DFT results

r²SCAN+rVV10 run on IrV3Te8 [C2/m] finished: avg. Bader charge (Ir) = -0.46 e, avg. Bader charge (V) = 1.13 e, avg. Bader charge (Te) = -0.36 e